BaVS3 in Cc, at 300 K by r²SCAN -> percentage ratio of third-order to harmonic forces under classical thermal sampling 19, four-phonon percentage of the total scattering rate of heat-carrying phonons 10, 100 × κ_C/(κ_P + κ_C) 11
monoclinic NaYMgWO6 in P21, #4, temp. 600 K by r²SCAN -> percentage ratio of third-order to harmonic forces under classical thermal sampling 21, four-phonon percentage of the total scattering rate of heat-carrying phonons 9, 100 × κ_C/(κ_P + κ_C) 28
Zr2N2S in P63/mmc, at 600 K by r²SCAN -> percentage ratio of third-order to harmonic forces under classical thermal sampling 18, four-phonon percentage of the total scattering rate of heat-carrying phonons 6, 100 × κ_C/(κ_P + κ_C) 2
monoclinic Ba2Fe2Ti4O13 in C2/m, #12, temp. 300 K by r2SCAN+U -> percentage ratio of third-order to harmonic forces under classical thermal sampling 14, four-phonon percentage of the total scattering rate of heat-carrying phonons 6, 100 × κ_C/(κ_P + κ_C) 17
Ba2Y(BO3)2Cl in P21/m, at 300 K by r²SCAN -> percentage ratio of third-order to harmonic forces under classical thermal sampling 14, four-phonon percentage of the total scattering rate of heat-carrying phonons 14, 100 × κ_C/(κ_P + κ_C) 24
rhombohedral Tl6TeO12 in R-3, #148, temp. 300 K by r²SCAN -> percentage ratio of third-order to harmonic forces under classical thermal sampling 16, four-phonon percentage of the total scattering rate of heat-carrying phonons 13, 100 × κ_C/(κ_P + κ_C) 15
hexagonal BaSnSi3O9 in P-6c2, #188, temp. 600 K by r²SCAN -> percentage ratio of third-order to harmonic forces under classical thermal sampling 19, four-phonon percentage of the total scattering rate of heat-carrying phonons 15, 100 × κ_C/(κ_P + κ_C) 30
triclinic BaGa2GeSe6 in P1, #1, temp. 600 K by r2SCAN+rVV10 -> percentage ratio of third-order to harmonic forces under classical thermal sampling 25, four-phonon percentage of the total scattering rate of heat-carrying phonons 21, 100 × κ_C/(κ_P + κ_C) 36
orthorhombic Zn2GaTaN4 in Pmn21, #31, temp. 300 K by r²SCAN -> percentage ratio of third-order to harmonic forces under classical thermal sampling 15, four-phonon percentage of the total scattering rate of heat-carrying phonons 5, 100 × κ_C/(κ_P + κ_C) 0.00
AlTaO4 in Pbcn, at 300 K by r²SCAN -> percentage ratio of third-order to harmonic forces under classical thermal sampling 13, four-phonon percentage of the total scattering rate of heat-carrying phonons 4, 100 × κ_C/(κ_P + κ_C) 6
T2-MgAl2C2 in P-3m1, at 600 K by r²SCAN -> percentage ratio of third-order to harmonic forces under classical thermal sampling 18, four-phonon percentage of the total scattering rate of heat-carrying phonons 14, 100 × κ_C/(κ_P + κ_C) 7
monoclinic NaYSiS4 in P21, #4, temp. 300 K by r²SCAN -> percentage ratio of third-order to harmonic forces under classical thermal sampling 18, four-phonon percentage of the total scattering rate of heat-carrying phonons 21, 100 × κ_C/(κ_P + κ_C) 29
NiFeTeO6 in P42nm, at 300 K by r2SCAN+U -> percentage ratio of third-order to harmonic forces under classical thermal sampling 15, four-phonon percentage of the total scattering rate of heat-carrying phonons 3, 100 × κ_C/(κ_P + κ_C) 3
BaBe2Si2O7 in Pmn21, at 600 K by r²SCAN -> percentage ratio of third-order to harmonic forces under classical thermal sampling 19, four-phonon percentage of the total scattering rate of heat-carrying phonons 11, 100 × κ_C/(κ_P + κ_C) 20
rhombohedral BaMg3(CO3)4 in R32, #155, temp. 300 K by r²SCAN -> percentage ratio of third-order to harmonic forces under classical thermal sampling 13, four-phonon percentage of the total scattering rate of heat-carrying phonons 27, 100 × κ_C/(κ_P + κ_C) 20
rhombohedral CuNi2IrO6 in R3, #146, temp. 600 K by r2SCAN+U -> percentage ratio of third-order to harmonic forces under classical thermal sampling 23, four-phonon percentage of the total scattering rate of heat-carrying phonons 11, 100 × κ_C/(κ_P + κ_C) 9
rhombohedral GaF3, temp. 600 K by r²SCAN -> percentage ratio of third-order to harmonic forces under classical thermal sampling 24, four-phonon percentage of the total scattering rate of heat-carrying phonons 14, 100 × κ_C/(κ_P + κ_C) 11
6H-CdI2 in P3m1, #156, temp. 300 K by r2SCAN+rVV10 -> percentage ratio of third-order to harmonic forces under classical thermal sampling 25, four-phonon percentage of the total scattering rate of heat-carrying phonons 10, 100 × κ_C/(κ_P + κ_C) 10
beta-Zn3As2O6, temp. 300 K by r²SCAN -> percentage ratio of third-order to harmonic forces under classical thermal sampling 17, four-phonon percentage of the total scattering rate of heat-carrying phonons 25, 100 × κ_C/(κ_P + κ_C) 20
orthorhombic BaYCuTe3 in Cmcm, #63, temp. 300 K by r2SCAN+rVV10 -> percentage ratio of third-order to harmonic forces under classical thermal sampling 21, four-phonon percentage of the total scattering rate of heat-carrying phonons 13, 100 × κ_C/(κ_P + κ_C) 9
monoclinic MgZnS2 in Cm, #8, temp. 300 K by r²SCAN -> percentage ratio of third-order to harmonic forces under classical thermal sampling 21, four-phonon percentage of the total scattering rate of heat-carrying phonons 8, 100 × κ_C/(κ_P + κ_C) 1
orthorhombic Sr2CeO4 in Pbam, #55, temp. 300 K by r²SCAN -> percentage ratio of third-order to harmonic forces under classical thermal sampling 16, four-phonon percentage of the total scattering rate of heat-carrying phonons 6, 100 × κ_C/(κ_P + κ_C) 5
příbramite (CuSbSe2) in Pnma, #62, temp. 300 K by r2SCAN+rVV10 -> percentage ratio of third-order to harmonic forces under classical thermal sampling 23, four-phonon percentage of the total scattering rate of heat-carrying phonons 14, 100 × κ_C/(κ_P + κ_C) 8
rhombohedral La2FeAlO6 in R-3, #148, temp. 300 K by r2SCAN+U -> percentage ratio of third-order to harmonic forces under classical thermal sampling 13, four-phonon percentage of the total scattering rate of heat-carrying phonons 17, 100 × κ_C/(κ_P + κ_C) 13
rhombohedral Ta3W(PO4)6 in R3, #146, temp. 300 K by r2SCAN+U -> percentage ratio of third-order to harmonic forces under classical thermal sampling 13
CuPt-ordered In2AsP, temp. 600 K by r2SCAN+rVV10 -> percentage ratio of third-order to harmonic forces under classical thermal sampling 25, four-phonon percentage of the total scattering rate of heat-carrying phonons 43, 100 × κ_C/(κ_P + κ_C) 1
monoclinic GeP, temp. 600 K by r2SCAN+rVV10 -> percentage ratio of third-order to harmonic forces under classical thermal sampling 20, four-phonon percentage of the total scattering rate of heat-carrying phonons 14, 100 × κ_C/(κ_P + κ_C) 1
monoclinic GdTa3O9 in C2/m, #12, temp. 600 K by r²SCAN -> percentage ratio of third-order to harmonic forces under classical thermal sampling 17, four-phonon percentage of the total scattering rate of heat-carrying phonons 9, 100 × κ_C/(κ_P + κ_C) 36
rhombohedral Ni2FePdO6 in R3, #146, temp. 300 K by r2SCAN+U -> percentage ratio of third-order to harmonic forces under classical thermal sampling 15, four-phonon percentage of the total scattering rate of heat-carrying phonons 2, 100 × κ_C/(κ_P + κ_C) 2
Ba2ZnSbN in P21/m, at 600 K by r2SCAN+rVV10 -> percentage ratio of third-order to harmonic forces under classical thermal sampling 29, four-phonon percentage of the total scattering rate of heat-carrying phonons 17, 100 × κ_C/(κ_P + κ_C) 14
monoclinic Ca4Ta2O9 in P21/c, #14, temp. 600 K by r²SCAN -> percentage ratio of third-order to harmonic forces under classical thermal sampling 22, four-phonon percentage of the total scattering rate of heat-carrying phonons 19, 100 × κ_C/(κ_P + κ_C) 58
monoclinic Ta3SBr7 in Cm, #8, temp. 600 K by r2SCAN+rVV10 -> percentage ratio of third-order to harmonic forces under classical thermal sampling 21, four-phonon percentage of the total scattering rate of heat-carrying phonons 7, 100 × κ_C/(κ_P + κ_C) 4